[DFT (r2SCAN)] Al₂NiY (space group Pnma, No. 62): mean Bader charge (Y) = 1.57 e, mean Bader charge (Ni) = -3.05 e, mean Bader charge (Al) = 0.74 e
[DFT (r2SCAN)] F₆Li₂Re (space group P4₂/mnm, No. 136): mean Bader charge (Li) = 0.92 e, mean Bader charge (Re) = 2.55 e, mean Bader charge (F) = -0.73 e
[DFT (r2SCAN)] Ca₂IrO₆Sc (space group P2₁/c, No. 14): mean Bader charge (Ca) = 1.61 e, mean Bader charge (Sc) = 2.07 e, mean Bader charge (Ir) = 2.04 e, mean Bader charge (O) = -1.22 e
[DFT (r2SCAN)] Ag₅Al₂Au₄ (space group P2/m, No. 10): mean Bader charge (Ag) = 0.08 e, mean Bader charge (Au) = -1.03 e, mean Bader charge (Al) = 1.86 e
[DFT (r2SCAN)] Ti2Ta2Mo3 (space group C2/m): mean Bader charge (Ti) = 1.11 e, mean Bader charge (Ta) = 0.12 e, mean Bader charge (Mo) = -0.82 e
[DFT (r2SCAN)] Au₄KSn₆ (space group Fddd, No. 70): mean Bader charge (K) = 0.77 e, mean Bader charge (Au) = -0.89 e, mean Bader charge (Sn) = 0.46 e
[DFT (r2SCAN)] Au₂InMg₂ (space group P4/mbm, No. 127): mean Bader charge (Mg) = 1.61 e, mean Bader charge (Au) = -1.66 e, mean Bader charge (In) = 0.10 e
[r²SCAN+U] CoCu₂Mn₃O₂₄P₆ (space group P1, No. 1): mean Bader charge (Cu) = 1.39 e, mean Bader charge (Co) = 1.90 e, mean Bader charge (Mn) = 2.09 e, mean Bader charge (P) = 3.90 e, mean Bader charge (O) = -1.43 e
[DFT (r2SCAN)] Y3Pt2Ga9 (space group Immm): mean Bader charge (Y) = 1.65 e, mean Bader charge (Pt) = -1.47 e, mean Bader charge (Ga) = -0.22 e
[DFT (r2SCAN)] Cd2Sn3O8 (space group C2/m): mean Bader charge (Cd) = 1.37 e, mean Bader charge (Sn) = 2.52 e, mean Bader charge (O) = -1.29 e
[DFT (r2SCAN)] KTl(BH4)2 (space group R-3m): mean Bader charge (K) = 0.86 e, mean Bader charge (Tl) = 0.76 e, mean Bader charge (B) = 1.79 e, mean Bader charge (H) = -0.65 e
[r²SCAN+rVV10] BaGa₂I₈ (space group C2/m, No. 12): mean Bader charge (Ba) = 1.55 e, mean Bader charge (Ga) = 1.06 e, mean Bader charge (I) = -0.46 e